Formula & Space group & Method & Remark & Result \\
\hline
Mg6Pt2Au & Immm & DFT (r2SCAN) & - & Re(ε) at 633 nm -18; imaginary part of the dielectric function at 633 nm 18 \\
a-SiO2–Ru3Cr interface & - & r2SCAN with HSE06 band edges & a learned potential made the glass; doubtful & barrier height ΦBp 4.918 eV \\